DFT results

Crystal & Space group & Case & Method & Tensile surface stress averaged over directions [N/m] \\
\hline
tetragonal CoIn3 (100) & No. 136 & terminated by a half-occupied layer of In, with CoIn2 beneath & r2SCAN & 2.0 \\
Ba3Al2As4 & Pnma & (001) surface, ending in Ba over As & r2SCAN+rVV10 & 0.5 \\
trigonal CaMg2As2 (10-12) & No. 164 & terminated by a half-occupied layer of Ca, with Mg beneath & r2SCAN & 0.2 \\